Simulation summary

LDA predicts that In2GaAlSb4 in R3m has a volume of the conventional unit cell (hexagonal axes) of 741.1 Å³, a number of formula units Z of 3 and a volume per atom of 30.88 Å³.

PBE predicts that LaPtBN in P4/nmm, #129 has a volume of the unit cell of 116.9 Å³ and a number of formula units Z of 2.